Zn2CdMgSi2O8 (space group C2)
functional: MACE-MPA-0+D3(BJ) (machine-learned potential)
remark: doubtful: it relaxed to a cell whose proportions differ from the given one's by over 8%
unit-cell volume (28 atoms): 329.1 Å³

PtU2C2 (space group I4/mmm)
functional: DFT-PBEsol
volume of the conventional unit cell: 150.0 Å³
number of atoms in the cell: 10